DFT results

tetragonal Al₂AuFe (P4/mmm) was studied in r2SCAN meta-GGA, where its K_0 equals 142 GPa.
BaHgSnS4 (Ama2) was studied in r2SCAN+rVV10 (remark: has imaginary modes), where its phonon ω_min (imaginary modes negative) equals -13 cm-1, its maximum phonon frequency equals 394 cm-1 and its frequency of the uppermost LO branch as q → 0 equals 394 cm-1.
orthorhombic SnCSi (Imm2) ((001) biaxial strain, ε = +2.4%) was studied in LDA+SOC, where its DOS within ~0.2 eV of E_F equals 0.176 states/eV per atom.
Interstitial Mg in amorphous Y2O3 (mean over sites) was studied in HSE06 hybrid DFT (remark: this method missed its lab check; a learned potential made the glass; only 2 of 6 sites gave a value), where its +1 → +2 charge transition level above the valence band top, atoms fixed in the relaxed structure of charge state +1 equals 3.06 eV and its vertical (Franck–Condon) +1 → +2 transition level below the CBM equals 2.13 eV.
MgFeGa4O8 (Cm) was studied in r2SCAN+U, where its E_hull equals 46 meV/atom and its volumetric mass density equals 5.54 g cm⁻³.
Within r2SCAN meta-GGA, Y5Mg4In (P4/mmm) is found to have a net spin moment of 0.01 μ_B/atom.
Within r2SCAN meta-GGA, tetragonal ordered ZnSn₀.₅Ge₀.₅As₂ (I4̄) (at a temperature of 300 K) is found to have a median heat-carrier MFP of 230 nm, a median group speed of heat-conducting phonon modes of 2.4 km s⁻¹ and a κ-weighted median phonon relaxation time of 80 ps.
Within r2SCAN meta-GGA, orthorhombic calcium erbium sulfide (Pnma) is found to have a clamped-ion dielectric permittivity ε(∞) of 5.60, a lattice contribution to the permittivity ε_latt of 9.20, a n of 2.37, a linear birefringence of 0.107, a below-bandgap Fresnel reflectance of 0.165 and an electronic polarizability α_e of 23.4 Å³ per formula unit.
Within r2SCAN+rVV10, orthorhombic VPtSe₅ (Cmcm) is found to have a number of electrons in occupied 5d states per Pt atom of 8.5, an E_F-referenced center of mass of the occupied Pt 5d partial DOS of -3.97 eV, a number of electrons in occupied 3d states per V atom of 3.8, an E_F-referenced center of mass of the occupied V 3d partial DOS of -2.35 eV, a number of electrons in occupied 4p states per Se atom of 4.2 and an E_F-referenced center of mass of the occupied Se 4p partial DOS of -3.39 eV.
Within r2SCAN meta-GGA, RhPd2 (I4/mmm) is found to have an atomic volume of 14.7 Å3/atom.
Within r2SCAN meta-GGA, Au at infinite dilution in hexagonal Sn₆Mn₆Hf (P6/mmm) (remark: it replaces Sn; with a chemical potential of 0.0 eV for the replaced atom) is found to have an enthalpy of solution from the pure element of -0.01 eV.
tetragonal PdCs₃H₅ (P4/mbm) was studied in r2SCAN meta-GGA, where its slope of E_g versus pressure equals -140 meV/GPa, its calculated volumetric deformation potential of the energy gap equals 1.94 eV, its calculated direct-gap volume deformation potential a_V equals 1.59 eV and its hydrostatic bulk modulus equals 13.8 GPa.
monoclinic WCr₃Mn₂B₈ (C2) was studied in PET-OMat-S (machine-learned potential), where its Voigt–Reuss–Hill shear modulus equals 158.5 GPa, its Hill-averaged Young's modulus equals 396.9 GPa, its highest Γ-point phonon frequency of the simulation cell equals 922.3 cm-1, its formation energy referenced to the Immm phases of MnCr₂B₄ and MnW₂B₄ equals 14.43 meV/atom, its ν_H equals 0.252 and its polycrystalline P-wave velocity equals 7.928 km s⁻¹.
Within r2SCAN meta-GGA, Ta6CN2 (P-31m) is found to have a number of electrons in occupied 5d states per Ta atom of 3.7, an E_F-referenced center of mass of the occupied Ta 5d partial DOS of -3.07 eV, a number of electrons in occupied 2p states per C atom of 3.3, an E_F-referenced center of mass of the occupied C 2p partial DOS of -4.92 eV, a number of electrons in occupied 2p states per N atom of 4.1 and an E_F-referenced center of mass of the occupied N 2p partial DOS of -6.72 eV.
Within rVV10, rhombohedral LaFBrI (R3m) is found to have an atomic volume of 29.3 Å3/atom.
Within r2SCAN meta-GGA, AlB2-type chromium diboride (P6/mmm) is found to have a r.m.s. amplitude of thermal vibration of Cr along the c-axis at T = 298 K of 0.054 angstrom, an rms thermal displacement of Cr atoms normal to the c axis at 298 K of 0.056 angstrom, a r.m.s. amplitude of thermal vibration of B along the c-axis at T = 298 K of 0.068 angstrom and an rms thermal displacement of B atoms normal to the c axis at 298 K of 0.055 angstrom.